Simulation summary

formula; space group; theory; result
Ti2ZnGa3; Cmmm; r2SCAN; "conventional cell volume (Z = 2) 182.0 Å³; volume per atom 15.17 Å³"
BaMg2S3; Immm; PET-OMat-S (machine-learned potential); "conventional cell volume 282.5 Å³; number of atoms in the cell 12"
ZrAuZn; Amm2; HISS; "conventional cell volume 106.5 Å³; number of atoms in the cell 6"
Cd3Hg3SSe5; P3m1; PBE+D3; conventional cell volume (12 atoms) 341.3 Å³